Calculated properties

- SiTeS (Ima2): r2SCAN+D3(BJ) average distance from Te to its 2 nearest neighbors 2.499 Å